First-principles data

Pt2CrSe6 [C2/m, no. 12] (calculated at 600 K) was studied in r2SCAN+rVV10, where its median group velocity vg of the heat carriers in the most thermally resistive direction equals 0.90 km s⁻¹ and its median lifetime of the phonons responsible for heat conduction along the hardest heat-flow direction equals 17 ps.
InAlS3 [Cmc2_1, no. 36] (calculated at 300 K) was studied in r2SCAN+rVV10, where its median group velocity vg of the heat carriers in the most thermally resistive direction equals 1.7 km s⁻¹ and its median lifetime of the phonons responsible for heat conduction along the hardest heat-flow direction equals 83 ps.